| Crystal | Space group | Case | Method | Work function [eV] |
|---|---|---|---|---|
| Ti3TaSn2 | P-3m1 | (10-10) surface, 8.1 Å film | r²SCAN+SOC | 4.25 |
| (12-2) intermetallic MnFe$_4$Ga surface | P-1 | - | r2SCAN | 4.56 |
| (110) intermetallic V$_2$Pd$_5$ surface | C2/c | film 8.7 angstroms in thickness | PBEsol | 4.63 |
| SrAg<sub>2</sub>GeSi (001) | I4mm | top layer a half layer of Ge, then 2 Ag | r2SCAN | 4.43 |
| palladium telluride Pd$_2$Te$_3$ | P-3m1 | (10-10) surface, 3 Te termination above 4 Pd | r²SCAN+rVV10 | 4.91 |
| (100) intermetallic La$_2$Pd$_2$Sn surface | P4/mbm | film 11.7 angstroms in thickness | r2SCAN | 2.55 |
| (100) intermetallic Ta$_8$Mn surface | I4/mmm | without spin polarization | r2SCAN | 3.90 |
| zirconium iridium nitride Zr$_4$Ir$_2$N | Fd-3m | (100) surface, a half layer of Zr termination above Zr | r2SCAN | 3.35 |